First-principles data

According to r²SCAN, Fe₈Mo₃Sc (space group P3m1) has a saturation magnetisation μ_0M_s of 1.37 T and a spin polarisation at the Fermi level of 24 %.
At the vdW-DF3-opt2 level, B₃₁FeN₃₂ (space group Imm2) (remark: the magnetic order is undecided) shows a saturation magnetisation μ_0M_s of 0.06 T.
At the r²SCAN level, Cr₂Ni₃Rh₄ (space group C2/m) shows a saturation magnetisation μ_0M_s of 0.15 T and a spin polarisation at the Fermi level of 57 %.
At the r²SCAN+U level, Fe₂In₂O₇ (space group Fd-3m) shows a saturation magnetisation μ_0M_s of 0.78 T and a spin polarisation at the Fermi level of 100 %.
At the r²SCAN level, Ba2AlGe (space group Amm2) shows a saturation magnetisation μ_0M_s of 0.063 T and a spin polarisation at the Fermi level of -11 %.
According to r²SCAN, Cu₂Ni₃Zn₂ (space group C2/m) has a saturation magnetisation μ_0M_s of 0.11 T and a spin polarisation at the Fermi level of -30 %.
According to r²SCAN+U, CaCoLa₂O₆ (space group P-1) has a saturation magnetisation μ_0M_s of 0.091 T.
According to r²SCAN, FeRbS₃Zr (space group Cmcm) has a saturation magnetisation μ_0M_s of 0.25 T and a spin polarisation at the Fermi level of -100 %.
At the r²SCAN level, AuCeSi (space group P-6m2) shows a saturation magnetisation μ_0M_s of 0.20 T and a spin polarisation at the Fermi level of 53 %.
At the r²SCAN level, Fe₄InSc (space group F-43m) shows a saturation magnetisation μ_0M_s of 1.26 T and a spin polarisation at the Fermi level of -34 %.
According to r²SCAN, MnRhSi (space group P-62m) has a saturation magnetisation μ_0M_s of 1.12 T and a spin polarisation at the Fermi level of -20 %.
At the r²SCAN+U level, Ac₂CeCs₃O₆ (space group C2/m) shows a saturation magnetisation μ_0M_s of 0.044 T.
At the r²SCAN level, AlY₃ (space group Pm-3m) shows a saturation magnetisation μ_0M_s of 0.15 T and a spin polarisation at the Fermi level of 35 %.
At the r²SCAN level, Be₂H₈NaPu (space group P-3) shows a saturation magnetisation μ_0M_s of 0.46 T and a spin polarisation at the Fermi level of 100 %.
At the r²SCAN level, EuGe₂Rh₂ (space group I4/mmm) shows a saturation magnetisation μ_0M_s of 0.89 T and a spin polarisation at the Fermi level of 43 %.
According to r²SCAN, EuTc(PO4)2 (space group C2/m) has a saturation magnetisation μ_0M_s of 0.30 T and a spin polarisation at the Fermi level of 100 %.